We ran r2SCAN+rVV10 on Bi₂Pt₂Sr [P2₁/m, monoclinic] and found that its net magnetic moment is 0.00 μB/atom.

When the Fm3̄m Rh(110)/Pnma LaGaO₃(001) interface is calculated with r2SCAN+rVV10 (remark: this method failed a lab check: work of separation), the work of separation is 1.85 J/m².

We ran r2SCAN meta-GGA on AlAg₄ [I4/m, tetragonal] and found that its colour CIELAB (L*) is 89, its colour CIELAB (a*) is 8, its colour CIELAB (b*) is 13 and its colour CIELAB (C*) is 15.

When electrons in the conduction band of thallium bismuth sulfide [R3̄m, rhombohedral] is calculated with r2SCAN with spin–orbit coupling (remark: The undoped crystal's own electrons and holes change the coefficient by 10 μV/K or more up to 10¹⁹ per cm³ at 600 K and up to 10¹⁹ at 900 K, and the second set's often at heavier doping and lower temperature too. Those values hang on the gap, and on giving electrons and holes the same relaxation time. r2SCAN usually makes a gap too narrow. HSE06 gives these bands a gap of 0.27 eV), the Seebeck coefficient at 600 K (doping 1e+18 per cm³) is -124 μV/K, the Seebeck coefficient at 600 K (doping 1e+19 per cm³) is -212 μV/K and the Seebeck coefficient at 600 K (doping 1e+20 per cm³) is -125 μV/K.